wurtzite aluminum nitride, (0001)-plane biaxial strain: +1%
functional: DFT-LDA
computed band gap: 4.2 eV
lab value: unstrained AlN (wurtzite, P63mc): band gap = 6.2 eV (300 K, direct)

LuGaO3 in P63/mmc
functional: HSE
computed band gap: 4.2 eV

AgBi3Te3S2 in R3m
functional: GGA-PBE
computed band gap: 0.0 eV

BeCdSSe in P3m1, -2.25% biaxial strain in the (0001) plane, other dimensions held
functional: GLLB-SC
computed band gap: 1.9 eV